First-principles data

- Nb6VGa (Pm-3): r2SCAN shortest Nb–Nb distance 2.53 angstrom, distance between the nearest niobium and vanadium atoms 2.88 angstrom, distance between the nearest niobium and gallium atoms 2.90 angstrom
- Zn3InAlSe6 (R3): r2SCAN (remark: signs depend on the cell's orientation) nonlinear optical coefficient d33 25.3 pm/V, nonlinear optical coefficient d31 -10.0 pm/V, nonlinear optical coefficient d22 -5.37 pm/V, nonlinear optical coefficient d11 1.17 pm/V
- KTeO2Br (P21/m): r2SCAN hull distance 82 meV atom⁻¹, cohesive energy 3.37 eV/atom, D_calc 3.98 g/cm3, SOC-corrected formation energy -1.335 eV/atom
- YSe5 (Cmcm): r²SCAN+rVV10 average volume per atom 27.4 Å³/atom
- Nb15Al3Sn2 (P4_2/m), (110) face: r2SCAN specific surface energy 2.13 J m⁻²
- vanadium(III) fluoride (P2_1/c): HSE06 calculated E_gap 3.01 eV
- palladium monotelluride (R3m), Bi_Te, 6.67% Bi-doped: HSE06 electronic density of states near the Fermi level (within about 0.4 eV) 0.336 states/eV per atom
- Dy3Cu4Sn4 (Immm), (001) face, DySn2-terminated, with Dy beneath: r2SCAN E_vac − E_F 4.45 eV